{"compound": "hexagonal Ni2AgSn", "space_group": "#194", "method": "BEEF-vdW", "density of electronic states g(E) within roughly 0.2 eV on either side of the Fermi level [states/eV per atom]": 0.666}
{"compound": "monoclinic Cu2CdSnTeSe3", "space_group": "#8", "system": "p-type transport", "method": "r²SCAN+SOC", "remark": "The undoped crystal's own electrons and holes change the coefficient by 10 μV/K or more up to 10¹⁹ per cm³ at 300 K, up to 10²⁰ at 600 K and up to 10²⁰ at 900 K, and the second set's often at heavier doping and lower temperature too. Those values, of which some even have their sign reversed, hang on the gap, and on giving electrons and holes the same relaxation time. r2SCAN usually makes a gap too narrow. HSE06 gives these bands a gap of 0.53 eV", "peak τ-scaled power factor σS²/τ at 300 K under the constraint abs(S) ≥ 100 μV K⁻¹ [×10¹⁰ W/(m K² s)]": 6.6}
{"compound": "Mn3Co4Si", "space_group": "P4/mmm", "method": "r²SCAN", "density of electronic states g(E) within roughly 0.2 eV on either side of the Fermi level [states/eV per atom]": 0.522, "spin polarization ratio near the Fermi energy [%]": 68.14, "highest spin magnetic moment among all atomic sites [Bohr magnetons]": 3.396}
{"compound": "monoclinic BaAgCuF6", "space_group": "#5", "method": "r²SCAN+U", "opposite-spin valence band edge below the VBM [eV]": 0.21, "width of the fully spin-polarized energy window above the CBM [eV]": 3.79}
{"compound": "BaTm2S4", "space_group": "Pnma", "method": "r²SCAN+rVV10", "S rms displacement from equilibrium along a, ⟨u_a²⟩^(1/2), at 298 K [angstrom]": 0.088, "b-axis RMS displacement of S at 298 K [angstrom]": 0.083, "root mean square atomic displacement (S, ∥ c, 298 K) [angstrom]": 0.089}
{"compound": "CaRhIn", "space_group": "Pnma", "method": "r²SCAN", "Ca-site Vzz [×10²¹ V/m²]": 1.45, "calcium electric field gradient (EFG) asymmetry parameter": 0.23, "magnitude of the Ca quadrupole coupling constant [MHz]": 1.43, "highest-frequency Ca NQR line [MHz]": 0.305, "Rh-site Vzz [×10²¹ V/m²]": -2.76, "rhodium electric field gradient (EFG) asymmetry parameter": 0.96}
{"compound": "monoclinic C10H8Cl2HgN2S2", "space_group": "#15", "method": "r²SCAN+rVV10", "calculated Eg [eV]": 3.58}
{"compound": "FeB-type MnB", "space_group": "Pnma", "method": "HSE06", "density of electronic states g(E) within roughly 0.2 eV on either side of the Fermi level [states/eV per atom]": 0.261, "spin polarization ratio near the Fermi energy [%]": -22.99, "highest spin magnetic moment among all atomic sites [Bohr magnetons]": 3.357}
{"compound": "orthorhombic InAlS2(010) surface", "space_group": "#46", "system": "t_film = 18.0 Å", "method": "HSE06", "γ_surf [J/m2]": 0.36}
{"compound": "monoclinic ZrTi2Ni2Pd2As4", "space_group": "#6", "method": "r²SCAN+SOC", "remark": "The undoped crystal's own electrons and holes change the coefficient by 10 μV/K or more up to 10²⁰ per cm³ at 300 K, up to 10²¹ at 600 K and up to 10²¹ at 900 K, and the second set's often at heavier doping and lower temperature too. Those values, of which some even have their sign reversed, hang on the overlap, and on giving electrons and holes the same relaxation time. r2SCAN can close a real gap. HSE06 gives these bands no gap", "undoped thermopower S at 300 K with relaxation time inversely proportional to the DOS [μV K⁻¹]": 13, "undoped thermopower S at 600 K with relaxation time inversely proportional to the DOS [μV K⁻¹]": 36, "undoped thermopower S at 900 K with relaxation time inversely proportional to the DOS [μV K⁻¹]": 46}
{"compound": "orthorhombic BaSrPb2O6(100) surface", "space_group": "#26", "method": "r²SCAN", "γ_surf [J/m2]": 0.93}
{"compound": "monoclinic AsSF", "space_group": "#11", "method": "r²SCAN and r²SCAN+rVV10", "static dielectric constant": 6.5}
{"compound": "monoclinic SrScZrAs3", "space_group": "#11", "method": "r²SCAN", "ρ [g/cm³]": 5.28, "cohesive energy Ec [eV/atom]": 4.78, "Fermi-level density of states [per eV per atom]": 0.138}
{"compound": "orthorhombic ScZrCo2Al", "space_group": "#44", "method": "r²SCAN", "Sc-site Vzz [×10²¹ V/m²]": -1.41, "scandium electric field gradient (EFG) asymmetry parameter": 0.67, "magnitude of the Sc quadrupole coupling constant [MHz]": 7.51, "highest-frequency Sc NQR line [MHz]": 1.53, "Zr-site Vzz [×10²¹ V/m²]": 4.50, "zirconium electric field gradient (EFG) asymmetry parameter": 0.41}
{"compound": "rhombohedral Rb4CeAc3S8", "space_group": "#166", "method": "r²SCAN+rVV10", "E above hull [meV atom⁻¹]": 5, "cohesive energy Ec [eV/atom]": 4.90, "ρ [g/cm³]": 4.64, "SOC-corrected formation energy [eV/atom]": -2.163}
{"compound": "monoclinic Sr6Ag3Au", "space_group": "#11", "method": "r²SCAN", "average Sr Bader charge [e]": 1.16, "average Ag Bader charge [e]": -1.69, "average Au Bader charge [e]": -1.87}
{"compound": "monoclinic C10H8N8Pt", "space_group": "#15", "method": "r²SCAN+rVV10", "conduction-band effective mass [m_e]": 28.00}
{"compound": "M-niobium pentoxide(110) surface", "system": "top layer 4 O, then 3 O", "method": "r²SCAN", "O surface-atom displacement along the outward normal, referenced to the slab center [angstrom]": -0.04}
{"compound": "PbZrO3 (001) (distorted by relaxation)/Pd (100) interface", "method": "r²SCAN+rVV10", "remark": "it rests on a soft mode; this method missed its lab check", "out-of-plane static εr of the film": 91.5}
{"compound": "C8H18As2O4", "space_group": "C2/m", "system": "at 2 GPa", "method": "HSE06+BSE", "binding energy of the first direct exciton [eV]": 3.101, "lowest dipole-allowed exciton energy [eV]": 4.310}
{"compound": "orthorhombic Hg3Te2Se(130) surface", "space_group": "#44", "system": "top layer a half layer of Hg, then Te2Se", "method": "r²SCAN+rVV10", "Hg surface-atom displacement along the outward normal, referenced to the slab center [angstrom]": -1.39}
{"compound": "rhombohedral Sn2Ge3", "space_group": "#160", "method": "PET-OMat-S (machine-learned potential)", "formation energy from the elements [eV/atom]": 0.04}
{"compound": "monoclinic C18H16N2S2", "space_group": "#14", "method": "r²SCAN+rVV10", "average C Bader charge [e]": 0.07, "average H Bader charge [e]": 0.07, "average N Bader charge [e]": -1.30, "average S Bader charge [e]": 0.12}
{"compound": "MgAgIn", "space_group": "F-43m", "method": "LAK", "density of electronic states g(E) within roughly 0.2 eV on either side of the Fermi level [states/eV per atom]": 0.407, "⟨vF⟩ [10⁵ m/s]": 11.09}